La2HfO5 (#62) by DFT-r2SCAN -> cohesive energy Ec including the spin-orbit interaction 7.26 eV per atom
Ca6Co3ScO12 (C2) by DFT-HSE06 -> high-frequency relative permittivity 4.37, index of refraction (n) 2.09, optical birefringence 0.268, normal-incidence reflectivity from ε∞ 0.124, electronic polarizability volume 31.5 Å³ per formula unit
cubic KCl(100) on cubic NaCl(100) by r²SCAN+rVV10 -> work of separation 0.183 J/m^2, shortest film–substrate distance 2.85 Å, dipole potential step across the interface -0.354 eV
Sr(SCN)2 (C2/c), Li on Sr's site by DD-RSH-CAM (remark: further charges may be stable) -> acceptor ionization energy (0/-) 1.47 eV, transition level ε(0/-) measured down from the CBM 5.06 eV
Mn2FeSe4 (C2/m) by DFT-r2SCAN -> electric field gradient (EFG) Vzz at manganese nuclei 0.34 ×10²¹ V/m², asymmetry parameter η of the Mn EFG tensor 0.76, magnitude of the Mn quadrupole coupling constant 2.72 MHz, highest ν_NQR(Mn) 0.749 MHz, electric field gradient (EFG) Vzz at iron nuclei -3.83 ×10²¹ V/m², asymmetry parameter η of the Fe EFG tensor 0.73
KI2 (P-1) by DFT-r2SCAN -> cell volume per atom 48.2 Å^3/atom
Mg5S3Se2 (#8), ε_biax = +2.4% in the (001) plane by DFT-PBEsol -> total (electronic + ionic) dielectric constant 7.2
Ba3Pd6In5 (#71) by DFT-PBEsol -> logarithmically averaged phonon energy ħω_log 7.9 meV, clean-limit London penetration depth 66 nm, clean-limit coherence length 1004 nm, λep⟨(ħω)²⟩ 49 meV²
Ba2Cu2AlF12 (#2) by DFT-r2SCAN -> occupation n_2p per F atom 5.7, mean energy of the filled fluorine 2p states measured from the valence band edge -3.64 eV
(211)-oriented Nd3Au3Bi4 surface (#220), terminated by Au over Bi, from the bulk band edges by DFT-HSE06 (remark: 4f levels left out) -> surface electron affinity 4.04 eV
MgIn2S2Te2 (#5) by mBJ (remark: doubtful) -> hole effective mass (harmonic mean over directions) 0.493 m0
GeNb2Te4 (P21/c), Se on Te's site, site 4e at 0.37 0.74 0.12, in the growth that favours it most by r²SCAN+rVV10 with HSE06 band edges -> E_form (EF at midgap) 0.09 eV
BaVS3 (Cmc21) by DFT-r2SCAN -> critical temperature for antiferromagnetic order 36 K, mean-field critical temperature 124 K, Weiss temperature θW 118 K; vs expt.: BaVS3 (P63/mmc): Néel temperature = 30 K
zircon-type hafnium orthosilicate, under uniaxial strain of +1.5% in the [001] direction by DFT-HSE06 -> min. optical phonon freq. at Γ (imag. as negative) 145.8 1/cm
(10-1)-oriented CuSnF6 surface (#2), terminated by a half layer of F over 2 F and CuSn by DFT-r2SCAN -> site-projected magnetic moment of the outermost Cu atoms 0.79 Bohr magnetons
BaLaPt8B2 (P6/mmm) by DFT-r2SCAN -> mean Bader charge on barium atoms 1.31 e, mean Bader charge on lanthanum atoms 1.75 e, mean Bader charge on platinum atoms -0.46 e, mean Bader charge on boron atoms 0.31 e